Calculated properties

r²SCAN predicts that orthorhombic KY(TeO3)2 [Pnma, orthorhombic] has an average K Bader charge of 0.88 e, an average Y Bader charge of 2.31 e, an average Te Bader charge of 2.29 e and an average O Bader charge of -1.29 e.
r2SCAN with HSE06 band edges predicts that AlGaAs2(001) contacted by NiGa (remark: this method failed a lab check: a barrier's change between two contacts on one III–V crystal; this method failed a lab check: a barrier's change between two nitrides or other such compounds on Si or Ge) has a Schottky barrier Φn of 1.03 eV and a Schottky barrier Φp of 0.705 eV.